Calculated properties

| Formula | Space group | Functional | Remark | p-type limit of E_F − E_V [eV] | n-type doping limit below the CBM [eV] |
|---|---|---|---|---|---|
| Sr(NO3)2 | Pa-3 | r2SCAN with HSE06 band edges | only lower bounds | 2.57 | 0.39 |
| β-iron disilicide | - | r2SCAN with HSE06 band edges | - | -0.08 | 0.17 |
| lanthanum calcium oxyborate | Cm, No. 8 | r2SCAN with HSE06 band edges | only lower bounds | 1.84 | 1.67 |